- Na2CrTi2S6 (C2/m): r²SCAN calculated Eg^dir 0.52 eV
- Cu2BeSiTe4 (Pmn21): HSE06+D3 calculated Eg^dir 1.27 eV, calculated E_gap with SO coupling 0.79 eV, density 5.86 g/cc, formation energy ΔEcp relative to the most competing phases 8 meV per atom
- HgNp(PO4)2 (C2/m): HSE06 calculated Eg^dir 4.01 eV
- CaY2S4 (Cmmm): HSE06 calculated Eg^dir 1.25 eV
- Ga2SnF8 (P-3m1): HSE06 calculated Eg^dir 4.07 eV, calculated E_gap with SO coupling 3.86 eV, calculated lowest direct bandgap including spin-orbit interaction 4.05 eV
- Fr2VCl5 (P4/mmm): HSE06 calculated Eg^dir 3.14 eV, calculated E_gap with SO coupling 3.03 eV
- K3NpTi2Te6 (C2/m): HSE06 calculated Eg^dir 1.33 eV
- SrAg2GeSe2S2 (C2): r²SCAN calculated Eg^dir 0.66 eV